Calculations on K4 O4 Re1 (C2/m) with r2SCAN yield a volume of the unit cell (18 atoms) of 350.6 Å³ and a volume per atom of 19.48 Å³. Calculations on In2 Ni2 Sr1 (C2/m) with r2SCAN+rVV10 yield a cell volume V of 209.9 Å³, a number of atoms in the cell of 10 and a volume per atom of 20.99 Å³.